Calculated properties

orthorhombic K$_2$PdS (space group #63)
functional: r2SCAN, harmonic, at constant volume
harmonic heat capacity at 298 K by r2SCAN: 95.6 J/(mol K)

trigonal ditantalum nitride (Ta2N) (space group #162)
functional: r2SCAN, harmonic, at constant volume
harmonic heat capacity at 298 K by r2SCAN: 60.9 J/(mol K)
measured: Ta2N (P63/mmc): heat capacity 67.8 J/(mol K) (300 K, bulk material)

orthorhombic Fe$_3$Ni$_3$Pt$_2$ (space group #47)
functional: r2SCAN, harmonic, at constant volume
harmonic heat capacity at 298 K by r2SCAN: 186.4 J/(mol K)

tetragonal MnNi$_5$As (space group #123)
functional: r2SCAN, harmonic, at constant volume
harmonic heat capacity at 298 K by r2SCAN: 161.0 J/(mol K)

hexagonal Zr$_5$Si$_3$N (space group #193)
functional: r2SCAN, harmonic, at constant volume
harmonic heat capacity at 298 K by r2SCAN: 197.1 J/(mol K)

defect chalcopyrite cadmium indium telluride (CdIn2Te4) (space group #82)
functional: r2SCAN+rVV10, harmonic, at constant volume
harmonic heat capacity at 298 K by r2SCAN: 170.1 J/(mol K)

body-centered tetragonal niobium dioxide (NbO2) (space group #88)
functional: r2SCAN, harmonic, at constant volume
harmonic heat capacity at 298 K by r2SCAN: 57.3 J/(mol K)
measured: heat capacity 57.5 J/(mol K) (298 K)

cubic Ca$_4$TlPb$_3$ (space group #229)
functional: r2SCAN, harmonic, at constant volume
harmonic heat capacity at 298 K by r2SCAN: 195.2 J/(mol K)

Rb2Co3Ga13 (space group Pmma)
functional: r2SCAN+rVV10, harmonic, at constant volume
harmonic heat capacity at 298 K by r2SCAN: 427 J/(mol K)

V3PN (space group Cmcm), element: V
functional: r2SCAN, harmonic, at constant volume
harmonic heat capacity at 298 K by r2SCAN: 100.5 J/(mol K)

Rb2HgP (space group R-3m)
functional: r2SCAN+rVV10, harmonic, at constant volume
harmonic heat capacity at 298 K by r2SCAN: 97.2 J/(mol K)

Ba3ScHfZrO8F (space group P4mm, tetragonal)
functional: r2SCAN, harmonic, at constant volume
harmonic heat capacity at 298 K by r2SCAN: 314 J/(mol K)

tetragonal ditantalum silicide (Ta2Si) (space group #140), element: Ta
functional: r2SCAN, harmonic, at constant volume
harmonic heat capacity at 298 K by r2SCAN: 66.6 J/(mol K)

alpha-silver gallium oxide (AgGaO2) (space group #166)
functional: r2SCAN, harmonic, at constant volume
harmonic heat capacity at 298 K by r2SCAN: 79.2 J/(mol K)

forsterite (Mg2SiO4) (space group Pnma)
functional: r2SCAN, harmonic, at constant volume
harmonic heat capacity at 298 K by r2SCAN: 116.9 J/(mol K)
measured: heat capacity 118.49 J/(mol K) (forsterite, 298 K)

MgCo2Be8Si (space group P-4m2)
functional: r2SCAN, harmonic, at constant volume
harmonic heat capacity at 298 K by r2SCAN: 200 J/(mol K)